Simulation summary

Formula  Space group  Case  Method  Result
Mg4Ag3Au  Im-3m, cubic  -  PET-OMAD-S (machine-learned potential)  bulk elastic modulus 72 GPa
GeBiSbTe4  R3m, rhombohedral  2D sheet, 2 layers  DFT-LDA  cleaving energy 0.3 J m⁻²